r²SCAN gives trechmannite (AgAsS2) a largest phonon frequency in the Brillouin zone of 391 cm⁻¹, a highest longitudinal-optic mode frequency at the Brillouin zone centre of 388 cm⁻¹, a mean vibrational frequency of 171 cm⁻¹, a Debye characteristic temperature from the first moment of the phonon spectrum of 329 K, a largest phonon band gap of 30 cm⁻¹ and a zero-point energy of 31.9 meV per atom.

vdW-DF2 predicts that VMoSi3Ge (space group Cm) (+3% biaxial strain in the (100) plane) has a calculated band gap E_g of 0.0 eV.

r²SCAN gives Ag2InAlO4 (space group P-3m1) an Ag-projected ⟨ω_ph⟩ of 118 cm⁻¹, an In-projected ⟨ω_ph⟩ of 193 cm⁻¹, an Al-projected ⟨ω_ph⟩ of 341 cm⁻¹ and an O-projected ⟨ω_ph⟩ of 456 cm⁻¹.

PET-OMat-S (machine-learned potential) gives Cu2GaPSe4 (space group I-42m) a lowest zone-center optical phonon frequency (negative if imaginary) of 47.86 cm⁻¹.